Computed values

SrV₃O₈ [C2/m, No. 12] by r²SCAN+U => principal component of the electric field gradient at the strontium site -8.73 ×10²¹ V/m², EFG asymmetry (Sr) 0.46, absolute value of the nuclear quadrupole coupling constant of strontium 64.4 MHz, highest Sr NQR frequency 10.5 MHz
Ag(111)/TiSi(110) junction by r²SCAN+rVV10 => work of separation W_sep 2.06 J m⁻², shortest nearest-neighbour distance across the interface 2.55 Å, ΔΦ (film relative to the substrate) 0.322 eV
PbCrSeO₆ [C2, No. 5] by r2SCAN => electron band mass 7.60 m_0
tetragonal BaMoO₄, substitutional vanadium on the molybdenum site by r²SCAN with HSE06 band edges => double donor level (2+/1+) above Ev 0.92 eV, double donor level (2+/1+) below Ec 4.66 eV, acceptor level (0/1-) above Ev 1.95 eV, acceptor level (0/1-) below Ec 3.63 eV
AgTaS₂ [P6₃/mmc, No. 194] by r2SCAN => intraband plasma frequency 1.59 eV, root-mean-square Fermi velocity 3.67 ×10⁵ m/s, product of electrical resistivity ρ and carrier mean free path λ 73.6 ×10⁻¹⁶ Ω m², smallest intraband plasma frequency 1.44 eV, largest principal plasma frequency 1.66 eV, resistivity–mean free path product along the best axis 63.6 ×10⁻¹⁶ Ω m²
WNi₄Pt₅ [P4/mmm, No. 123] by r2SCAN => orbital-resolved DOS at EF for W 5d (eV⁻¹ per W atom) 0.80, orbital-resolved DOS at EF for Ni 3d (eV⁻¹ per Ni atom) 1.27, orbital-resolved DOS at EF for Pt 5d (eV⁻¹ per Pt atom) 0.53
C₅H₅NICl [P-1, No. 2] by HSE06 => theoretical smallest direct gap 2.95 eV, theoretical E_gap with SO coupling 2.68 eV, theoretical smallest same-k valence-to-conduction gap with SOC 2.70 eV
CaBi₆O₄(PO₄)₄ [P-1, No. 2] by r2SCAN => constant-volume specific heat (Cv, 298 K) 0.321 J/g·K